r2SCAN gives Nb3V2Mn7 (R3m) a DOS at the Fermi level of 0.83 per eV per atom.